- alpha-tetrathiafulvalene (C₆H₄S₄), +1.5% equibiaxial strain in (001), other strain components zero: r2SCAN+D3(BJ) computed band gap Eg 1.49 eV